| formula | symmetry | functional | Reuss bulk modulus at 300 K by r2SCAN+U [GPa] |
|---|---|---|---|
| V6CuO15 | P1 | r²SCAN+U, Reuss's bound at 300 K | 78.6 |